Computed values

Sr3GeH2 [Cmcm] by r2SCAN+rVV10 => unit cell volume (24 atoms) 601.5 Å³